First-principles data

r2SCAN+rVV10 shifted to the HSE06 gap gives RbHgRhCl6 (P312) a photon energy at which the direct absorption coefficient reaches 1 μm⁻¹ of 3.68 eV, a calculated absorption onset relative to the band gap of 0.08 eV, a photon energy at which the direct absorption coefficient reaches 10 μm⁻¹ of 4.49 eV, a linear absorption coefficient (direct transitions, 589 nm) of 0.00 per μm and an ideal PCE at 0.5 μm absorber thickness (direct transitions only) of 0.6 %.